DFT results

Q: What does r2SCAN+rVV10 give for Zr<sub>2</sub>HS<sub>3</sub>Cl<sub>3</sub> in P1, triclinic?
A: The total magnetic moment is 0.00 μB per formula unit.

Task: estimate the HSEsol result for CaPo in Fm-3m, cubic.
Answer: total magnetic moment 0.00 μB per formula unit